SevenNet-0 (machine-learned potential) run on MnP-type PdGe (Pnma) finished: cell volume (8 atoms) = 133.1 Å³
r2SCAN+rVV10 run on TlCrSnS4 (Pm) finished: cell volume (Z = 1) = 169.5 Å³
PBE run on Zn2SeTe (P3m1, trigonal) finished: cell volume = 105.8 Å³, number of formula units Z = 1
r2SCAN+rVV10 run on VGaAl2 (I4/mmm, tetragonal) finished: cell volume (16 atoms) = 229.8 Å³, volume per atom = 14.36 Å³
HSEsol run on Ga5B3N6As2 (P3m1, trigonal) finished: cell volume (Z = 1) = 182.8 Å³
PBEsol run on LiMn2Rh3 (P4/mmm, tetragonal) finished: cell volume (Z = 1) = 75.90 Å³
PBEsol+D3 run on NaCl-type rubidium bromide finished: cell volume = 322.0 Å³, number of atoms in the cell = 8, volume per atom = 40.25 Å³
PBEsol run on YNiZn4 (P-6m2, hexagonal) finished: cell volume (Z = 1) = 92.69 Å³, volume per atom = 15.45 Å³
r2SCAN run on ScMgHfAg (P4mm, tetragonal) finished: cell volume = 83.36 Å³, number of formula units Z = 1
PBEsol run on LuGa2Al4P7 (Imm2, orthorhombic) finished: cell volume = 599.4 Å³, number of atoms in the cell = 28, volume per atom = 21.41 Å³
PBEsol run on Pd2AgSb (P4/mmm, tetragonal) finished: cell volume (Z = 1) = 66.95 Å³
r2SCAN run on Co2PtSi6 (P-3m1, trigonal) finished: cell volume (Z = 1) = 122.0 Å³
rev-vdW-DF2 run on GeBi2Te4 (R-3m, rhombohedral) finished: cell volume (hexagonal axes, 21 atoms) = 681.8 Å³, volume per atom = 32.47 Å³
PBE run on CuPt-ordered InAlP2 (R3m) finished: cell volume (hexagonal axes, 12 atoms) = 281.7 Å³, volume per atom = 23.47 Å³
PET-OMat-S (machine-learned potential) run on InGa2Al2As5 (R3m, rhombohedral) finished: cell volume (hexagonal axes, 30 atoms) = 744.7 Å³
MACE-MPA-0 (machine-learned potential) run on PdSiS (Pca21, orthorhombic) finished: cell volume = 201.8 Å³, number of formula units Z = 4
r2SCAN+rVV10 run on Mg2CdTeSe2 (P63mc, hexagonal) finished: cell volume (Z = 2) = 346.7 Å³
HSE06 run on SrRu2P2 (Fmmm) finished: cell volume = 362.1 Å³, number of formula units Z = 4, volume per atom = 18.11 Å³
PBEsol run on A15 Cr3Ir finished: cell volume = 96.97 Å³, number of atoms in the cell = 8, volume per atom = 12.12 Å³
r2SCAN run on ThC3 (R-3m) finished: cell volume (hexagonal axes) = 202.8 Å³, number of atoms in the cell = 12
OFR2 run on Sn3Si (Imm2, orthorhombic) finished: cell volume (16 atoms) = 486.2 Å³, volume per atom = 30.39 Å³
PBE run on LaCeBr6 (P-6, hexagonal) finished: cell volume (8 atoms) = 256.5 Å³, volume per atom = 32.06 Å³
r2SCAN run on BeSi3P2 (I-4m2, tetragonal) finished: cell volume (12 atoms) = 214.3 Å³
PBEsol run on Rh4InAl3 (P4/mmm, tetragonal) finished: cell volume = 111.8 Å³, number of atoms in the cell = 8